Calculated properties

Crystal & Space group & Case & Functional & Result \\
\hline
Sr$_{4}$NiCoFe$_{2}$O$_{12}$ & R3m & - & DFT (r2SCAN) & net magnetic moment μ 0.00 Bohr magnetons per atom \\
Co$_{2}$TeO$_{6}$ & P312 & - & r2SCAN+U & theoretical density 6.02 g/cm³; decomposition energy (negative if stable) 53 meV/atom \\
rubidium uranate & I4/mmm & temperature: 300 & DFT (r2SCAN) & largest principal value of the r2SCAN BTE lattice thermal conductivity tensor at room temperature 4.32 W/m-K; lowest directional κ$_{L}$ at room temperature (r2SCAN, phonon BTE) 1.82 W/m-K; max/min LTC anisotropy at room temperature (DFT-r2SCAN + BTE) 2.37; average lattice thermal conductivity κ$_{L}$ at room temperature without isotope scattering (Boltzmann transport equation, r2SCAN) 3.50 W/m-K; mean fractional phonon linewidth ⟨Γ/ω⟩ at room temperature from r²SCAN 3.4 %; proportion of the phonon thermal conductivity due to interband tunnelling at room temperature in r2SCAN 6 % \\
TaTiMo2 & P2/m & - & EAM (force field) & lowest zone-centre optic mode frequency (negative when imaginary) 104.2 cm⁻¹ \\
BaIr$_{2}$P$_{2}$ & I4/mmm & - & WC & electronic density of states near the Fermi level (within about 0.2 eV) 0.517 states/eV per atom \\
CsRbMn$_{2}$F$_{8}$ & P4/nmm & - & PBE+U & maximum site-projected spin moment 3.860 μ_B \\
HgHSO4 & P21/c & - & HSE06+D3 & calculated minimum direct band gap 4.66 eV; theoretical density 4.98 g/cm³; decomposition energy (negative if stable) 7 meV/atom \\
Zn(SCN)$_{2}$ & Fdd2 & - & DD-r2SCANH with spin-orbit coupling & calculated bandgap 7.69 eV \\